First-principles data

At the r2SCAN+U shifted to the HSE06 gap level, SrLa2Fe2O7 (I4mm) shows an absorption threshold for vertical transitions at α = 1 μm⁻¹ of 3.79 eV, a theoretical absorption onset relative to the band gap of 0.14 eV, an absorption threshold for vertical transitions at α = 10 μm⁻¹ of 3.99 eV, an α at 589 nm (direct transitions only) of 0.00 per μm and an ideal solar conversion efficiency of a 0.5 micron thick PV cell without phonon-assisted absorption of 0.3 %.
According to r2SCAN with HSE06 band edges, a vanadium monovacancy in monoclinic V₂O₅ (Cc) (at (0, 0.13, 0), Wyckoff 4a) has a number of unpaired electrons in the +3 charge state of 0.00, a number of unpaired electrons in the +2 charge state of 1, a number of unpaired electrons in the +1 charge state of 0.00, a number of unpaired electrons in the -1 charge state of 2 and a number of unpaired electrons in the -5 charge state of 0.00.
According to r2SCAN meta-GGA, cubic ZrOS (remark: signs depend on the cell's orientation) has an electrooptic constant r41 of -2.96 pm/V.
At the r2SCAN meta-GGA level, cubic PrTi₂Al₂₀ (Fd3̄m) shows a plasma energy ħω_p of 3.04 eV, a r.m.s. Fermi speed of 4.75 ×10⁵ m/s and a resistivity–mean free path product (ρλ) of 28.2 ×10⁻¹⁶ Ω m².
At the r2SCAN meta-GGA level, monoclinic TlBi(CO₃)₂ (C2/c) shows a m_h* along [101] of 0.58 m₀, a hole mass 13° off [101̄] of 2.9 m₀ and a b-axis hole effective mass of 10 m₀.
According to r2SCAN+rVV10, monoclinic ordered Rb₀.₅Na₀.₅InF₃ (Pc) has a mean atomic volume of 16.0 A^3/atom.
According to r2SCAN with HSE06 band edges, a film of Zr₃Si₂ on Si(001), with interfacial Bi (remark: this method failed its lab check) has a Φ_Bn of 0.30 eV and a Φ_Bp of 0.82 eV.
According to r2SCAN meta-GGA, trigonal NiCuSb₂ (P3̄m1) has a √⟨u²⟩ per Cartesian component for Ni at 298 K of 0.085 Å, a √⟨u²⟩ per Cartesian component for Cu at 298 K of 0.103 Å and a √⟨u²⟩ per Cartesian component for Sb at 298 K of 0.082 Å.
According to r2SCAN meta-GGA, orthorhombic BaCuGa₂Si (Imm2) has a position of the reflectivity dip of 700 nm and a reflectivity at the dip of 48 %.
According to r2SCAN meta-GGA, Nd4Zr3O12 (P-1) has a hole mass 11° off [110] of 3.5 m₀, a hole mass 17° off [11̄1̄] of 6.5 m₀ and a hole mass 6° off [11̄1] of 14 m₀.
At the DFT (PBEsol) level, the rhombohedral Ta₂V₃Mn (213̄1) surface (R3̄m) (treated as non-magnetic) shows a specific surface energy of 3.45 J/m^2.
At the r2SCAN and HSE06 level, monoclinic BaCu(SeO₃)₂ (C2/c) shows a high-frequency dielectric constant ε_∞ of 3.15, an ionic part of the relative permittivity of 4.33, an index of refraction of 1.77, an optical anisotropy Δn of 0.209, a below-gap reflectance of 0.078 and an α_e of 16.6 Å³ per formula unit.
At the r2SCAN meta-GGA level, Hf4C2GeZn (P-6m2) shows a mean atomic volume of 16.1 A^3/atom.
According to r2SCAN + spin-orbit coupling, conduction electrons in monoclinic K₂NaBP₂ (C2/m) has a 300 K Seebeck coefficient when doped to 1e+18 carriers per cubic centimeter of -616 μV/K, a 300 K Seebeck coefficient when doped to 1e+19 carriers per cubic centimeter of -418 μV/K, a 300 K Seebeck coefficient when doped to 1e+20 carriers per cubic centimeter of -224 μV/K and a 300 K Seebeck coefficient when doped to 1e+21 carriers per cubic centimeter of -68 μV/K.
According to r2SCAN meta-GGA, MgMnPt (P4/nmm) has a magnetization M of 0.00 Bohr magnetons per atom.
According to r2SCAN meta-GGA, amorphous Ga₂O₃-doped In₂O₃ (24 mol% Ga₂O₃) (remark: a learned potential made the glass) has a static relative permittivity of 14.547.
At the r2SCAN meta-GGA level, tetragonal Ca₂Cu₃Ga₄Al (P4̄m2) shows a nearest-neighbour bond length d(Cu–Ga) of 2.41 Å, a nearest-neighbour bond length d(Ga–Al) of 2.55 Å and a nearest-neighbour bond length d(Ca–Ga) of 3.14 Å.
According to HSE06 hybrid DFT, PbMn2F6 (P-31m) (spins alternating (0001) planes) has a highest spin moment of any atom of 4.641 μ_B.
At the r2SCAN meta-GGA level, tetragonal Cu₃GeSe₄ (I4̄2m) shows a plasma energy ħω_p of 2.99 eV, a r.m.s. Fermi speed of 3.66 ×10⁵ m/s, a resistivity–mean free path product (ρλ) of 22.3 ×10⁻¹⁶ Ω m², an ω_p,min of 2.94 eV, a Drude plasma energy (maximum over directions) of 3.01 eV and a ρ × λ (best axis) of 21.6 ×10⁻¹⁶ Ω m².
According to r2SCAN + spin-orbit coupling, hexagonal Y₂Fe₃Ru (P6₃/mmc) has an orbital moment per Y atom (M ∥ c) of -0.003 μ_B, an yttrium orbital moment m_orb for S ∥ a of -0.004 μ_B and a ruthenium orbital moment m_orb for S ∥ a of 0.015 μ_B.
According to r2SCAN + spin-orbit coupling, orthorhombic NiPt₃ (Pmm2) has an orbital moment per Ni atom (M ∥ c) of 0.023 μ_B and a Ni orbital moment for magnetization along the b axis of 0.007 μ_B.
According to r2SCAN with HSE06 band edges, C substituting for P in orthorhombic MgSiAsP (I2₁2₁2₁) has a (0/-) defect level above the top of the valence band of 0.14 eV and a (0/-) defect level below the bottom of the conduction band of 1.75 eV.
At the r2SCAN shifted to the HSE06 gap level, rhombohedral Cs₂CaTa₆Cl₁₈ (R3̄) shows a theoretical absorption onset relative to the band gap of 0.01 eV, an absorption threshold for vertical transitions at α = 10 μm⁻¹ of 2.02 eV, an α at 589 nm (direct transitions only) of 43 per μm and an ideal solar conversion efficiency of a 0.5 micron thick PV cell without phonon-assisted absorption of 11.6 %.
At the r2SCAN meta-GGA level, hexagonal SrPt₃Al₂ (P6/mmm) shows an unscreened Drude plasma energy of 5.75 eV, a lowest bare plasma energy over all polarisations of 3.41 eV, a lowest plasmon excitation energy of 14.47 eV, a LSPR quality factor −ε′/ε″ (λ = 633 nm) of 0.94 and a solar absorptivity of the opaque material of 30 %.